DFT results

r2SCAN run on Pd₂AlSn (#123) finished: Drude plasma frequency = 6.28 eV, r.m.s. Fermi speed = 10.0 ×10⁵ m/s, figure of merit ρ0λ = 12.9 ×10⁻¹⁶ Ω m², min. plasma freq. = 4.86 eV, Drude plasma energy (maximum over directions) = 6.89 eV, ρλ product along the best axis = 10.8 ×10⁻¹⁶ Ω m²
r2SCAN run on La₂GaSn (#38) finished: Drude plasma frequency = 2.55 eV, r.m.s. Fermi speed = 4.15 ×10⁵ m/s, figure of merit ρ0λ = 33.9 ×10⁻¹⁶ Ω m², min. plasma freq. = 1.76 eV, Drude plasma energy (maximum over directions) = 3.55 eV, ρλ product along the best axis = 17.8 ×10⁻¹⁶ Ω m²